Calculated properties

When C4H10Cl2N6O4Zn (P21/c) (at 4 GPa) is calculated with DD-RSH-CAM, the computed Eg (direct) is 8.426 eV. We ran r²SCAN+U on BaFeNpO5 (C2/c) and found that its occupation n_5f per Np atom is 3.5, its DOS-weighted average of E − E_VBM over occupied Np 5f states is -2.77 eV, its occupation n_2p per O atom is 4.8 and its DOS-weighted average of E − E_VBM over occupied O 2p states is -3.57 eV. We ran r²SCAN+DMFT at 600 K, paramagnetic, with an assumed rate for phonons on AgRuO4 (I41/a) (remark: with mostly assumed scattering) and found that its DMFT resistivity at 600 K is 201 μΩ cm and its thermoelectric power calculated within DMFT at 600 K is 6.1 μV K⁻¹. When Ag2HgGeS4 (I-4) is calculated with r2SCAN meta-GGA, the E_f is -0.3 eV/atom. We ran r²SCAN, with faces that a learned potential relaxed and DFT didn't on inverse trirutile Cr2WO6 (P42/mnm) and found that its energy of formation of a 5 nm nanocrystal based on surface slabs optimised with an ML potential instead of DFT is -2.258 eV/atom. When ScZrPdAu (Pmm2) is calculated with r2SCAN meta-GGA, the magnitude of the Zr quadrupole coupling constant is 4.68 MHz and the highest zero-field quadrupole resonance frequency of the Zr nuclei is 1.29 MHz. We ran r²SCAN+rVV10 on CsNi2In9 (P6/mmm) and found that its bulk modulus B0 is 55 GPa. When Fr4CoO4 (C2/m) is calculated with HSE06 hybrid DFT, the computed bandgap is 2.5 eV.